With MACE-MPA-0 (machine-learned potential), we obtain for SnGaIn₁₀ (C2, no. 5) a unit-cell volume (Z = 2) of 640.8 Å³. With PBEsol, we obtain for TaSbO5 (Pm) a unit-cell volume (7 atoms) of 96.49 Å³. With r2SCAN, we obtain for Ag₅Cd (P4/mmm, no. 123) a unit-cell volume of 106.6 Å³ and a number of formula units Z of 1. Calculations on Al₃Ni₂MgLa₂ (Cm, no. 8) with r2SCAN yield a unit-cell volume (16 atoms) of 324.6 Å³.